Calculated properties

r2SCAN meta-GGA predicts that monoclinic La2NiRu in P21/m, No. 11 has an electrons per atom (filled shells, La 5d) of 2.2, a band centre from the Fermi level (filled shells, La 5d) of -1.87 eV, an electrons per atom (filled shells, La 4f) of 0.2, a band centre from the Fermi level (filled shells, La 4f) of -1.37 eV, an electrons per atom (filled shells, Ni 3d) of 8.9 and a band centre from the Fermi level (filled shells, Ni 3d) of -1.60 eV.

r2SCAN+rVV10 gives triclinic C16H14N2O3S2 in P-1, No. 2 an electrons per atom (filled shells, N 2p) of 3.5, a band centre from the valence band top (filled shells, N 2p) of -3.76 eV, an electrons per atom (filled shells, S 3p) of 2.6 and a band centre from the valence band top (filled shells, S 3p) of -3.81 eV.